Computed values

According to r²SCAN+rVV10, sodium lithium zirconium fluoride (NaLiZrF6) (space group P312) has a formation energy of -3.65 eV per atom.
According to r²SCAN, a neutral Pd vacancy (V_{Pd}) in Mn-Fe-Pd-Ni compound MnFePdNi (space group Cm) (vs. pure elements, 32 atoms/cell) (remark: doubtful) has a defect formation energy of 1.69 eV.
At the r²SCAN+rVV10 level, a 2D sheet of titanium telluride (Ti3Te2) (space group I4/mmm) (layer count 3) shows an E_vac − E_F of 4.20 eV.
According to r²SCAN, the Ag-Au-Zn compound AgAu5Zn (space group P4/mmm) has an average volume per atom of 17.8 Å³ per atom.
According to r²SCAN with HSE06 band edges, a Li interstitial (Li_{i}) in zirconium oxide (ZrO2) (space group Pca21) (growth conditions giving the lowest defect formation energy) (remark: further charges may be stable) has a midgap formation energy of -0.06 eV.
At the HSE06 level, a Tl3PS4(010) slab (space group Pnma) (outermost layer Tl, subsurface S, from the bulk band edges) shows a surface electron affinity (EA) of 2.61 eV.
At the r²SCAN level, the Ca-Cu-Ga compound Ca2Cu2Ga (space group Immm) shows an average partial charge on calcium by Bader partitioning of 1.32 e, an average partial charge on copper by Bader partitioning of -0.84 e and an average partial charge on gallium by Bader partitioning of -0.96 e.
According to r²SCAN+U, cobalt gallium chromium oxide (CoGaCrO4) (space group P4122) has a valence band effective density of states N_v at room temperature of 5.1e+20 cm^-3, a separation of the two highest valence bands in the VBM spin channel of 0.00 eV and a splitting between the highest spin-up and highest spin-down valence states of 0.77 eV.
At the r²SCAN level, Sc4AuSiN (space group Cmcm) shows a dip position in the reflection spectrum of 740 nm and a dip reflectivity R_dip of 44 %.
At the r²SCAN level, calcium nickel zinc germanide (Ca2Ni3ZnGe4) (space group P-4m2) shows a Ca-3d N(E_F) per eV per Ca atom of 0.31, a Ni-3d N(E_F) per eV per Ni atom of 0.52, a Zn-3d N(E_F) per eV per Zn atom of 0.019, a Ge-4s N(E_F) per eV per Ge atom of 0.030 and a Ge-4p N(E_F) per eV per Ge atom of 0.41.
At the r²SCAN level, silver cadmium oxide (Ag2CdO4) (space group I41/a) (temp. 600 K) shows a 50% thermal conductivity accumulation frequency at 100 nm grain size of 67 cm-1 and a 90% thermal conductivity accumulation frequency at 100 nm grain size of 254 cm-1.
According to rVV10, the Ta-W-Mo compound Ta2WMo3 (space group Amm2) has a calculated bandgap of 0.00 eV.